Compound  Symmetry  Functional  Volume of the conventional unit cell (hexagonal axes, 15 atoms) [Å³]  Volume per atom [Å³]
Y2CBr2  R-3m  r2SCAN+rVV10  354.3  23.62